phonons alone in r2SCAN, at 300 K predicts that hexagonal Mg2In (P-62m, #189) (spin-orbit: if heavy) has a ρph(300 K) from r2SCAN with any SOC correction of 13.07 μΩ·cm and a r2SCAN electron mean free path at 300 K, including any spin-orbit correction of 11.5 nm.
the Boltzmann equation for a metal (on r2SCAN's electron-phonon coupling, with PBEsol's spin-orbit correction) gives tetragonal Li3BiTe (I4/mmm, #139) (spin-orbit: if heavy) a ρph(300 K) from r2SCAN with any SOC correction of 45.44 μΩ·cm, a phonon-limited electrical resistivity at 300 K in the lowest-resistivity direction of 30.47 μΩ·cm, a ratio of the resistivity along the least conductive direction to that along the most conductive of 85.29, a r2SCAN electron mean free path at 300 K, including any spin-orbit correction of 7.6 nm, a Drude momentum relaxation time of electrons at 300 K in r2SCAN, with any spin-orbit coupling correction included of 7.3 fs and a line resistivity at 8 nm linewidth and 300 K (square cross-section, r2SCAN with any spin-orbit coupling correction) of 53.0 μΩ·cm.
the Boltzmann equation for a metal (on r2SCAN's electron-phonon coupling, with PBEsol's spin-orbit correction) gives tetragonal BaTa4O6 (P4/mmm, #123) (spin-orbit: if heavy) a ρph(300 K) from r2SCAN with any SOC correction of 27.81 μΩ·cm, a phonon-limited electrical resistivity at 300 K in the lowest-resistivity direction of 27.09 μΩ·cm, a ratio of the resistivity along the least conductive direction to that along the most conductive of 1.08, a r2SCAN electron mean free path at 300 K, including any spin-orbit correction of 11.3 nm, a Drude momentum relaxation time of electrons at 300 K in r2SCAN, with any spin-orbit coupling correction included of 19.4 fs and a line resistivity at 8 nm linewidth and 300 K (square cross-section, r2SCAN with any spin-orbit coupling correction) of 53.8 μΩ·cm.
the Boltzmann equation for a metal (on r2SCAN's electron-phonon coupling, with PBEsol's spin-orbit correction) gives trigonal Hf2CBr2 (P-3m1, #164) (spin-orbit: if heavy) a ρph(300 K) from r2SCAN with any SOC correction of 49.08 μΩ·cm, a phonon-limited resistivity at 300 K along the most conductive direction (r2SCAN, with any spin-orbit correction) of 32.85 μΩ·cm, a r2SCAN electrical resistivity anisotropy ratio (max/min, including any SOC correction) of 121.51, an electron MFP at 300 K of 18.3 nm, a Drude momentum relaxation time of electrons at 300 K in r2SCAN, with any spin-orbit coupling correction included of 24.8 fs and a line resistivity at 8 nm linewidth and 300 K (square cross-section, r2SCAN with any spin-orbit coupling correction) of 56.9 μΩ·cm.